DFT results

## monoclinic C₁₁H₁₄ClNO₂ (P2₁)
r2SCAN+rVV10 results
∂Eg/∂p: -113 meV/GPa
calculated change in band gap per unit volumetric strain: 1.35 eV
calculated rate of change of the minimum vertical gap with the natural logarithm of volume: 0.88 eV
bulk modulus (K): 11.9 GPa

## K5Li2NdF10 (Pnma)
r2SCAN results
ΔHf: -3.35 eV atom⁻¹